Formula; Symmetry; System; Functional; Remark; Result
YbBO3; R-3c; at 300 K; r2SCAN; -; "phonon thermal conductivity along the a axis 5.2 W/mK; lattice contribution to the b-axis thermal conductivity 5.2 W/mK; c-axis lattice thermal conductivity 6.3 W/mK"
AuY3S6; P-1; evaluated at temperature T = 300 K; r2SCAN; -; "lattice thermal conductivity κ_L 3.8 W/mK; lattice contribution to thermal conductivity in the isotopically pure limit 3.8 W/mK; lattice thermal conductivity at a grain size of 100 nm 2.3 W/mK; lattice heat diffusivity 2.3 mm²/s; volumetric specific heat at constant volume 1.64 MJ/(m³ K); heat-capacity-weighted anharmonic phonon linewidth as a percentage of frequency 2.2"
AgAlO2; P63/mmc; at 600 K; r2SCAN; -; "phonon thermal conductivity along the a axis 19 W/mK; lattice contribution to the b-axis thermal conductivity 19 W/mK; c-axis lattice thermal conductivity 16 W/mK"
HgZnSe2; Pmn21; at 300 K; r2SCAN+rVV10; -; "phonon thermal conductivity along the a axis 1.1 W/mK; lattice contribution to the b-axis thermal conductivity 0.51 W/mK; c-axis lattice thermal conductivity 0.75 W/mK"
Ga2Mn3O8; C2/m; evaluated at temperature T = 300 K; r2SCAN+U; -; "phonon thermal conductivity along the a axis 9.5 W/mK; lattice contribution to the b-axis thermal conductivity 16 W/mK; c-axis lattice thermal conductivity 9.3 W/mK"
ScYBa3S6; R-3c; evaluated at temperature T = 600 K; r2SCAN+rVV10; -; "phonon thermal conductivity along the a axis 1.0 W/mK; lattice contribution to the b-axis thermal conductivity 1.0 W/mK; c-axis lattice thermal conductivity 1.7 W/mK"
CrScZnO4; Imma; evaluated at temperature T = 300 K; r2SCAN+U; -; "phonon thermal conductivity along the a axis 24 W/mK; lattice contribution to the b-axis thermal conductivity 23 W/mK; c-axis lattice thermal conductivity 24 W/mK"
BeLiAs; P4/nmm; evaluated at temperature T = 300 K; r2SCAN; -; "phonon thermal conductivity along the a axis 10 W/mK; lattice contribution to the b-axis thermal conductivity 10 W/mK; c-axis lattice thermal conductivity 4.6 W/mK"
ordered Mg0.25Hg0.25Cd0.5Se; I-42m; evaluated at temperature T = 300 K; r2SCAN+rVV10; -; "phonon thermal conductivity along the a axis 1.4 W/mK; lattice contribution to the b-axis thermal conductivity 1.4 W/mK; c-axis lattice thermal conductivity 1.3 W/mK"
Sr2ZnBiAs; Cmc21; at 300 K; r2SCAN+rVV10; -; "phonon thermal conductivity along the a axis 2.2 W/mK; lattice contribution to the b-axis thermal conductivity 0.97 W/mK; c-axis lattice thermal conductivity 1.2 W/mK"
PtNiO4; Cmmm; evaluated at temperature T = 300 K; r2SCAN+U; -; "lattice thermal conductivity κ_L 49 W/mK; lattice contribution to thermal conductivity in the isotopically pure limit 50 W/mK; lattice thermal conductivity at a grain size of 100 nm 25 W/mK; lattice heat diffusivity 17 mm²/s; volumetric specific heat at constant volume 2.89 MJ/(m³ K); heat-capacity-weighted anharmonic phonon linewidth as a percentage of frequency 0.58"
ScSbS3; P21/m; evaluated at temperature T = 300 K; r2SCAN+rVV10; -; "lattice thermal conductivity κ_L 5.2 W/mK; lattice contribution to thermal conductivity in the isotopically pure limit 5.2 W/mK; lattice thermal conductivity at a grain size of 100 nm 3.1 W/mK; lattice heat diffusivity 3.2 mm²/s; volumetric specific heat at constant volume 1.64 MJ/(m³ K); heat-capacity-weighted anharmonic phonon linewidth as a percentage of frequency 1.7"
InAlN2; Pmc21; at 600 K; r2SCAN; -; "lattice thermal conductivity κ_L 30 W/mK; lattice contribution to thermal conductivity in the isotopically pure limit 30 W/mK; lattice thermal conductivity at a grain size of 100 nm 14 W/mK; lattice heat diffusivity 10 mm²/s; volumetric specific heat at constant volume 2.92 MJ/(m³ K); heat-capacity-weighted anharmonic phonon linewidth as a percentage of frequency 0.92"
ordered Ga0.2Al0.8P; Imm2; evaluated at temperature T = 300 K; r2SCAN; -; "lattice thermal conductivity κ_L 44 W/mK; lattice contribution to thermal conductivity in the isotopically pure limit 45 W/mK; lattice thermal conductivity at a grain size of 100 nm 15 W/mK; lattice heat diffusivity 26 mm²/s; volumetric specific heat at constant volume 1.68 MJ/(m³ K); heat-capacity-weighted anharmonic phonon linewidth as a percentage of frequency 0.35"
BaAl2SiS6; P1; at 300 K; r2SCAN; -; "phonon thermal conductivity along the a axis 1.2 W/mK; lattice contribution to the b-axis thermal conductivity 1.3 W/mK; c-axis lattice thermal conductivity 1.2 W/mK"
MnGaSe3; Pnma; at 300 K; r2SCAN; "metallic, and in good metals electrons carry most of the heat; the lattice part leaves out scattering by electrons, so may be too high"; "lattice thermal conductivity κ_L 2.2 W/mK; lattice contribution to thermal conductivity in the isotopically pure limit 2.2 W/mK; lattice thermal conductivity at a grain size of 100 nm 1.5 W/mK; lattice heat diffusivity 1.4 mm²/s; volumetric specific heat at constant volume 1.60 MJ/(m³ K); heat-capacity-weighted anharmonic phonon linewidth as a percentage of frequency 2.7"